Crystal & Space group & System & Method & Result \\
\hline
Au3In & Pm-3m & - & r2SCAN-L & electronic DOS in a window of about ±0.4 eV centered on the Fermi energy 0.335 states/eV per atom \\
HfTi2Al2 & P4/mbm & - & HSE06 & calculated band gap Eg 0.00 eV \\
AcHfIrO6 & P312 & - & r2SCAN & Vzz at the Ac nucleus -24.3 ×10²¹ V/m²; Ac quadrupolar asymmetry parameter ηQ 0.13; Hf quadrupolar asymmetry parameter ηQ 0.60 \\
Pd6AlSb2 & P-62m & - & r2SCAN & DOS at the Fermi level (SOC included) 0.18 per eV per atom \\
La2RhPt9 & Cmmm & - & r2SCAN & avg. Bader charge (La) 1.79 e; avg. Bader charge (Rh) -0.07 e; avg. Bader charge (Pt) -0.39 e \\
HfNi15Sb4 & P4/mmm & - & r2SCAN & avg. Bader charge (Hf) 1.60 e; avg. Bader charge (Ni) -0.19 e; avg. Bader charge (Sb) 0.30 e \\
PdPtZn4 & C2/m & - & r2SCAN & Vzz at the Pd nucleus -4.80 ×10²¹ V/m²; Pd quadrupolar asymmetry parameter ηQ 0.60; absolute value of eQV_zz/h at the palladium nucleus 76.6 MHz; frequency of the uppermost Pd NQR line 21.7 MHz \\
TiPd4Al & C2/m & - & r2SCAN & ε2^inter(0.5 eV) 68; ε2^inter(0.75 eV) 43; ε2^inter(1 eV) 33; ε2^inter(1.25 eV) 24; ε2^inter(1.5 eV) 19; ε2^inter(2 eV) 20 \\
In7AlSb8 & Amm2 & -1% uniaxial strain along [010] & HSE06 & atomic volume 34.1 Å³ per atom \\
CuAlP2S6 & R3 & - & the study of doping limits (r2SCAN+rVV10, against HSE06's band edges) & E_CBM − E_pin for n-type doping 1.90 eV; p-type dopability limit above the valence band edge 1.06 eV; lesser of the p-type doping limit above EV and the n-type doping limit below EC 1.06 eV \\
AgCuRuO4 & Imma & - & r2SCAN & avg. spin mag. moment per Cu (own + induced) 0.61 μ_B; avg. spin mag. moment per Ru (own + induced) 2.6 μ_B \\
RbBe2NpCl8 & R-3 & - & r2SCAN+rVV10 & Be–Cl nearest-neighbor distance 1.93 Å; Np–Cl nearest-neighbor distance 2.76 Å; Rb–Cl nearest-neighbor distance 3.54 Å \\